Calculated properties

Lu3C2 (P-3m1, No. 164)
functional: r²SCAN+D4
unit-cell volume (Z = 1): 91.45 Å³
volume per atom: 18.29 Å³

Ta5Fe (Cmmm, No. 65)
functional: SCAN+rVV10
unit-cell volume: 194.5 Å³
number of formula units Z: 2

strontium monosulfide (R3m, No. 160)
functional: DFT-HSE06
unit-cell volume (hexagonal axes): 332.5 Å³
number of formula units Z: 6
volume per atom: 27.71 Å³

B20 nickel monosilicide (P213, No. 198)
functional: PET-OMat-S (machine-learned potential)
unit-cell volume (8 atoms): 91.42 Å³
volume per atom: 11.43 Å³

KNd2NbO6 (P21/c, No. 14)
functional: DFT-r2SCAN
unit-cell volume (Z = 2): 308.4 Å³

Zr2In (P63/mmc)
functional: r²SCAN+rVV10+SOC
unit-cell volume: 132.7 Å³
number of atoms in the cell: 6
volume per atom: 22.12 Å³

TiTa3 (P4/mmm, No. 123)
functional: DFT-PBEsol
unit-cell volume (4 atoms): 69.26 Å³
volume per atom: 17.32 Å³

Sr3Hf2TiPt6 (Cmmm, No. 65)
functional: PET-OMat-S (machine-learned potential)
unit-cell volume: 511.1 Å³
number of formula units Z: 2

CsRbAu2 (Amm2, No. 38)
functional: DFT-PBEsol
unit-cell volume: 291.0 Å³
number of formula units Z: 2

Ga3AlO6 (Cm, No. 8)
functional: GFN1-xTB (tight binding)
unit-cell volume (20 atoms): 221.1 Å³
volume per atom: 11.06 Å³

InPd6Te (P4/mmm, No. 123)
functional: DFT-PBEsol
unit-cell volume (Z = 1): 127.0 Å³

strontium titanium trioxide (P4mm, No. 99)
functional: DFT (LDA)
unit-cell volume: 57.73 Å³
number of formula units Z: 1

MoWRh4 (P-1, No. 2)
functional: DFT-r2SCAN
unit-cell volume: 170.6 Å³
number of atoms in the cell: 12

Co3Ag2Cu2 (I4mm, No. 107)
functional: DFT-PBEsol
unit-cell volume (14 atoms): 175.7 Å³
volume per atom: 12.55 Å³

GaIn2SbTe6 (Pm, No. 6)
functional: DFT (LDA)
unit-cell volume: 289.1 Å³
number of formula units Z: 1

YbCd6 (I23, No. 197)
functional: PBE0
unit-cell volume (168 atoms): 3916 Å³